DFT results

PBE gives BaMg(SO4)2 (#12) a volume of the unit cell (Z = 2) of 352.1 Å³.

HSE06 predicts that BaIn2TeSe3 (#5) has a unit-cell volume of 471.1 Å³ and a number of atoms in the cell of 14.

SevenNet-0 (machine-learned potential) predicts that Al8P7Sb (#8) has a unit-cell volume (32 atoms) of 693.5 Å³.

MACE-MPA-0 (machine-learned potential) predicts that SnS (#129) has a unit cell volume (Z = 2) of 100.6 Å³.